Computed values

* Fm-3m Ir(110) on I-43d Bi4Ge3O12(110): r2SCAN+rVV10 (remark: this method failed a lab check: work of separation) interfacial work of separation 1.87 J m⁻²
* tetragonal TeO2(110) on an α-Mg3Sb2(0001) substrate, coincidence cell 2: r2SCAN+rVV10 interfacial work of separation 1.76 J m⁻², minimum interfacial distance 1.93 angstrom, interface dipole (ID) -0.605 eV
* cubic ScNiBi(110) on a cubic GeTe(100) substrate: r2SCAN+rVV10 interfacial work of separation 1.30 J m⁻², minimum interfacial distance 2.26 angstrom, interface dipole (ID) -0.556 eV
* L12 HfIr3(100) on an orthorhombic Sr3Sn2O7(100) substrate: r2SCAN+rVV10 (remark: this method failed a lab check: work of separation) interfacial work of separation 2.35 J m⁻²
* Pm-3m LaB6(111) on I41/amd Sn(101): r2SCAN+rVV10 interfacial work of separation 1.03 J m⁻², minimum interfacial distance 2.46 angstrom, V_CPD -0.20 eV
* orthorhombic ZnSb(010) on a tetragonal CuGaSe2(101) substrate: r2SCAN+rVV10 interfacial work of separation 0.53 J m⁻², minimum interfacial distance 2.40 angstrom, interface dipole (ID) -0.57 eV
* orthorhombic KO(110) on a cubic GaAs(110) substrate: r2SCAN+rVV10 interfacial work of separation 0.467 J m⁻², minimum interfacial distance 1.93 angstrom, interface dipole (ID) -2.12 eV
* cubic Ge(110) on a tetragonal InGaAs2(112) [zincblende (110)] substrate, coincidence cell 3: r2SCAN+rVV10 interfacial work of separation 1.87 J m⁻², minimum distance across the interface 2.46 angstrom, interfacial dipole step Δ_dip 0.17 eV
* tetragonal Ta2Ni(101) on a c-BN(110) substrate: r2SCAN+rVV10 (remark: this method failed a lab check: work of separation) interfacial work of separation 2.68 J m⁻²
* β-W(110) on a tetragonal InGaSb2(112) [zincblende (110)] substrate: r2SCAN+rVV10 (remark: this method failed a lab check: work of separation) interfacial work of separation 2.59 J m⁻²
* PbFCl-type BaHCl(001) on a cubic GaAs(110) substrate: r2SCAN+rVV10 interfacial work of separation 0.197 J m⁻², minimum interfacial distance 3.34 angstrom, interface dipole (ID) 0.00417 eV
* P-4m2 Si3Ge(110) [diamond structure (100)] on Pbam Ca2SnO4(010): r2SCAN+rVV10 interfacial work of separation 2.73 J m⁻², minimum interfacial distance 1.64 angstrom, interface dipole (ID) 0.32 eV
* Rh(001)/β-NaFeO2-type MgSiN2(100): r2SCAN+rVV10 (remark: this method failed its lab check) interfacial work of separation 2.86 J m⁻², metal–substrate work of adhesion Wa (not exceeding 2σ_metal) 2.86 J m⁻², Young contact angle θY 94 °
* tetragonal PdHg(101) on a cubic PtP2(100) substrate: r2SCAN+rVV10 (remark: this method failed a lab check: work of separation) interfacial work of separation 2.02 J m⁻²
* Be(0001) on YF3(010) (β-YF3 structure): r2SCAN+rVV10 (remark: this method failed a lab check: a work of adhesion's change between two substrates) interfacial work of separation 0.30 J m⁻², metal–substrate work of adhesion Wa (not exceeding 2σ_metal) 0.30 J m⁻², Young contact angle θY 148 °
* Pm-3m LaMg(100) on P2/c InNbO4(110): r2SCAN+rVV10 (remark: this method failed a lab check: work of separation) interfacial work of separation 3.04 J m⁻²
* TaN(10-10) (P-6m2) on a tetragonal Ga2Te5(121) substrate: r2SCAN+rVV10 (remark: this method failed a lab check: work of separation) interfacial work of separation 0.56 J m⁻²
* hexagonal BaAg5(11-21) on a triclinic HfZrO4(001) [baddeleyite (001)] substrate: r2SCAN+rVV10 (remark: this method failed a lab check: work of separation) interfacial work of separation 0.98 J m⁻²
* trigonal CaZn2P2(0001) on a M'-GdTaO4(010) substrate: r2SCAN+rVV10 interfacial work of separation 0.766 J m⁻², minimum interfacial distance 2.10 angstrom, interface dipole (ID) 0.750 eV
* orthorhombic Ag3Sn(001) on a TiSi2(111) (Fddd) substrate, coincidence cell 2: r2SCAN+rVV10 interfacial work of separation 1.43 J m⁻², minimum interfacial distance 2.55 angstrom, V_CPD -0.177 eV
* Fm-3m HgF2(110) on Cmc21 BaZnF4(110): r2SCAN+rVV10 interfacial work of separation 0.963 J m⁻², minimum interfacial distance 1.95 angstrom, interface dipole (ID) -0.830 eV
* I4/mmm XeF2(110) on I-42d CuInSe2(103): r2SCAN+rVV10 interfacial work of separation 1.28 J m⁻², minimum interfacial distance 1.78 angstrom, interface dipole (ID) 0.664 eV
* β-Ta2N(10-10) on an orthorhombic Ca2Ga2O5(010) substrate: r2SCAN+rVV10 (remark: this method failed a lab check: work of separation) interfacial work of separation 2.88 J m⁻²
* Pm-3m TiIr3(100) on Fm-3m LaSe(100): r2SCAN+rVV10 interfacial work of separation 2.86 J m⁻², minimum interfacial distance 2.68 angstrom, V_CPD 2.80 eV
* Fm-3m Pd(100) on C2/m Ga4GeO8(20-1): r2SCAN+rVV10 (remark: this method failed a lab check: work of separation) interfacial work of separation 0.689 J m⁻²
* tetragonal SrHCl(001) on a monoclinic V2Se9(110) substrate: r2SCAN+rVV10 interfacial work of separation 0.21 J m⁻², minimum interfacial distance 3.18 angstrom, interface dipole (ID) 0.22 eV
* Fm-3m Al(111) on C2/c Ta2O5(100): r2SCAN+rVV10 (remark: this method failed a lab check: work of separation) interfacial work of separation 1.12 J m⁻²
* tetragonal NbTe4(110) on a stannite Cu2CdSnTe4(101) substrate: r2SCAN+rVV10 (remark: this method failed a lab check: work of separation) interfacial work of separation 0.39 J m⁻²
* tetragonal LaOF(100) on a tetragonal AgAlSe2(101) substrate: r2SCAN+rVV10 interfacial work of separation 0.882 J m⁻², minimum interfacial distance 1.72 angstrom, interface dipole (ID) -1.73 eV
* cubic Dy2O3(110) on a cubic SrTiO3(110) substrate: r2SCAN+rVV10 interfacial work of separation 1.37 J m⁻², minimum interfacial distance 2.17 angstrom, interface dipole (ID) -0.56 eV
* tetragonal Ga2AsP(100) [zincblende (110)] on a tetragonal InGaP2(100) [zincblende (110)] substrate: r2SCAN+rVV10 interfacial work of separation 1.94 J m⁻², minimum interfacial distance 2.36 angstrom, interface dipole (ID) -0.115 eV
* F-43m ZnSe(110) on Amm2 KNbO3(010): r2SCAN+rVV10 interfacial work of separation 0.801 J m⁻², minimum interfacial distance 2.07 angstrom, interface dipole (ID) 1.77 eV